First-principles data

orthorhombic Hf2TiV3In2C2 [#69] was studied in r2SCAN meta-GGA, where its unit cell volume (Z = 4) equals 609.8 Å³ and its volume per atom equals 15.25 Å³.
Within PET-OMAD-S (machine-learned potential), trigonal Ta4V6GeSi [#164] is found to have a unit-cell volume of 173.1 Å³, a number of formula units Z of 1 and a volume per atom of 14.42 Å³.